First-principles data

Formula	Symmetry	Method	Result
Zr4TaC5	I4/mmm, #139	DFT (PBEsol)	unit-cell volume (20 atoms) 246.3 Å³
PdNi2	Immm	MEAM (force field)	cell volume V (6 atoms) 74.54 Å³
gallium (Ga)	R-3m, #166	r2SCAN meta-GGA	unit-cell volume (hexagonal axes) 780.0 Å³; number of atoms in the cell 36
Nb2W2O11	R-3m, #166	r2SCAN+D3(BJ)	unit cell volume (hexagonal axes) 695.5 Å³; number of formula units Z 3; volume per atom 15.46 Å³
SnSi7	Cmm2, #35	PET-MAD-S 1.6 (machine-learned potential)	cell volume V 368.3 Å³; number of formula units Z 2
Al2SbP	P-4m2, #115	PBE+D3(BJ)	unit-cell volume 97.78 Å³; number of formula units Z 1; volume per atom 24.45 Å³
LaCoBN	P4/nmm, #129	DFT (PBEsol)	volume of the unit cell 99.58 Å³; number of atoms in the cell 8
Ti5Ru4Rh	P4/mmm, #123	r2SCAN meta-GGA	conventional cell volume (Z = 1) 144.6 Å³
HfSiO4	F222	DFT (PBEsol)	volume of the unit cell (Z = 8) 885.3 Å³
silicon tetrafluoride (SiF4)	I-43m, #217	HSE06+D3	volume of the conventional unit cell 159.5 Å³; number of formula units Z 2; volume per atom 15.95 Å³
titanium carbide (TiC)	P6_3/mmc, #194	DFT (PBEsol)	unit cell volume 47.28 Å³; number of atoms in the cell 4
Cu2HgGeOTe3	Cm	MACE-MPA-0 (machine-learned potential)	cell volume (Z = 2) 403.0 Å³
PtGeS2Se	C2/m, #12	rVV10	conventional cell volume (Z = 4) 467.0 Å³
C11H11N3O	P-1, #2	r2SCAN+rVV10	volume of the unit cell (52 atoms) 475.8 Å³
Ba3Ga2TiO8	Pc, #7	r2SCAN meta-GGA	cell volume V (Z = 2) 410.8 Å³
antiperovskite Rb3AuO	Pm-3m	SevenNet-0 (machine-learned potential)	volume of the unit cell (5 atoms) 176.2 Å³
Cs2AuGaCl6	Fm-3m, #225	DFT (PBEsol)	unit cell volume (40 atoms) 1046 Å³; volume per atom 26.16 Å³
CdZnSSe	P3m1, #156	PET-MAD-S 1.6 (machine-learned potential)	unit-cell volume 288.4 Å³; number of atoms in the cell 12
RbFeO2	P-62c	r2SCAN meta-GGA	unit-cell volume 511.9 Å³; number of formula units Z 6
NbTaMo2	Fm-3m, #225	PET-OMAD-S (machine-learned potential)	unit cell volume 260.9 Å³; number of atoms in the cell 16
Rb2CoCl2F4	I4/mmm, #139	r2SCAN+U	conventional cell volume (18 atoms) 351.5 Å³; volume per atom 19.53 Å³
Ta2Nb2TiWN6	P-6	DFT (PBE)	unit cell volume 134.5 Å³; number of formula units Z 1
calcium iodate (Ca(IO3)2)	P2_1/c, #14	r2SCAN+rVV10	unit cell volume 274.9 Å³; number of formula units Z 2
ZrV5W2	I4/mmm	r2SCAN meta-GGA	volume of the conventional unit cell 238.2 Å³; number of atoms in the cell 16